crystal, space group, method, result
orthorhombic YScZr6Cu4 intermetallic, Pmm2, MACE-MPA-0 (machine-learned potential), cell volume V 241.9 Å³; number of atoms in the cell 12; volume per atom 20.16 Å³
tetragonal beryllium palladium oxide (Be4PdO5), P4_2/mmc, DFT (r2SCAN), cell volume V 157.6 Å³; number of formula units Z 2; volume per atom 7.880 Å³
orthorhombic cadmium indium gallium oxide (CdInGaO4), Imma, PW91, cell volume V 368.5 Å³; number of atoms in the cell 28
MoAl5, P6322, DFT (r2SCAN), cell volume V 181.2 Å³; number of formula units Z 2